First-principles data

Compound; Space group; Theory; Result; experimental value
MnBi6Se10; R-3m; r2SCAN+rVV10; "vibrational contribution to the entropy at 50 K 138 J/(mol K); vibrational contribution to the entropy at 100 K 337 J/(mol K); vibrational contribution to the entropy at 200 K 598 J/(mol K); vibrational contribution to the entropy at 298 K 762 J/(mol K); vibrational contribution to the entropy at 600 K 1054 J/(mol K); vibrational contribution to the entropy at 1000 K 1270 J/(mol K)"; -
FeTi3Hf2; R-3m; PBEsol+DMFT; coefficient of the T-linear term in the electronic heat capacity 12.900 mJ/(mol K²); -
NiFe; I41/amd; r2SCAN meta-GGA; "energy above the convex hull 47 meV atom⁻¹; cohesive energy Ec 4.72 eV/atom; total density of states (TDOS) at EF 0.83 per eV per atom; band-structure Sommerfeld coefficient γ_band 3.90 mJ/(mol K²); mass density 8.44 g/cc"; NiFe (tetrataenite, P4/mmm): density 8.275 g/cm³ (calculated from cell)
Al3CuTi6; P21/m; r2SCAN meta-GGA; "energy above the convex hull 53 meV atom⁻¹; cohesive energy Ec 4.57 eV/atom; total density of states (TDOS) at EF 0.56 per eV per atom; band-structure Sommerfeld coefficient γ_band 13.2 mJ/(mol K²); mass density 4.48 g/cc"; -